ordered K0.5Na0.5FeBr4 (P-3, No. 147)
functional: r2SCAN+U+rVV10
in-plane (ab) hole effective mass: 5.2 m_e
effective mass of holes in the c direction: 9.6 m_e

(H3O)K(HSO4)2 (P21/c)
functional: r2SCAN
hole effective mass along the b axis: 26 m_e